DFT results

InGa2Se4 [Cc], temperature: 300 | Boltzmann equation in r²SCAN+rVV10 | average lattice thermal conductivity at 300 K (r2SCAN+rVV10) 0.47 W/m-K | κ_lat along the lowest-conductivity axis (T = 300 K, BTE, r²SCAN) 0.35 W/m-K | lattice thermal conductivity anisotropy ratio κ_max/κ_min at 300 K (BTE, r2SCAN) 1.55 | average frequency-normalised phonon linewidth at 300 K (Boltzmann transport, r2SCAN) 5.21 % | ratio of coherence conductivity κc to total lattice thermal conductivity κL at 300 K (BTE with the r2SCAN functional) 32.40 %